r²SCAN run on InCu4Ti in F-43m finished: unit cell volume = 331.9 Å³, number of atoms in the cell = 24, volume per atom = 13.83 Å³
Stillinger-Weber (force field) run on Cd6STe5 in P3m1 finished: unit cell volume = 387.9 Å³, number of atoms in the cell = 12
vdW-DF3-opt1 run on 4Hb-TaS2 finished: unit cell volume = 224.4 Å³, number of formula units Z = 4, volume per atom = 18.70 Å³
r²SCAN run on TiCrN2 in I41/amd finished: unit cell volume = 147.4 Å³, number of atoms in the cell = 16, volume per atom = 9.210 Å³
r²SCAN run on InNi6V in P4/mmm finished: unit cell volume = 93.52 Å³, number of atoms in the cell = 8, volume per atom = 11.69 Å³
SevenNet-0 (machine-learned potential) run on PbCl2-type ThS2 in Pnma finished: unit cell volume = 271.4 Å³, number of atoms in the cell = 12
PBEsol run on Cr2FeAl in Pmmm (remark: doubtful) finished: unit cell volume = 46.01 Å³, number of atoms in the cell = 4
PBE+D3(BJ) run on MoWSTe2Se in Pmn21 finished: unit cell volume = 255.9 Å³, number of formula units Z = 2
r2SCAN+rVV10 run on BiBa4AsO in I4mm finished: unit cell volume = 491.3 Å³, number of formula units Z = 2
r²SCAN run on Ru2Sr in Fd-3m finished: unit cell volume = 466.3 Å³, number of atoms in the cell = 24, volume per atom = 19.43 Å³
PET-OMat-S (machine-learned potential) run on PtAu5Cu6 in Immm finished: unit cell volume (Z = 2) = 351.8 Å³
PBE+D3(BJ) run on MoSSe in Imm2 finished: unit cell volume = 444.4 Å³, number of atoms in the cell = 24